r²SCAN+rVV10 gives strontium aluminum telluride (SrAl2Te4) in P4/nbm (at 600 K) a median speed (heat carriers along the worst direction) of 1.3 km/s and a median lifetime (heat carriers along the worst direction) of 7.3 ps.
r²SCAN predicts that CaGe(SO4)3 in R3c (at 300 K) has a median speed (heat carriers) of 3.2 km/s.